Calculated properties

Within PET-MAD-S 1.6 (machine-learned potential), Mg2LaAu2Ga2 (R-3m) is found to have an elastic tensor component C44 of 38.05 GPa, a Voigt-Reuss-Hill Poisson ratio ν_VRH of 0.288, a longitudinal wave speed cL in a polycrystal of 4.070 km s⁻¹, an isotropic aggregate VS of 2.221 km s⁻¹ and a θD from elastic constants of 266.5 K.
Sr2La2MgRu3O12 (P21/c) was studied in DFT (r2SCAN), where its O 2p orbital occupancy per atom equals 5.0 and its centre of gravity of the occupied O 2p states with respect to the Fermi energy equals -4.05 eV.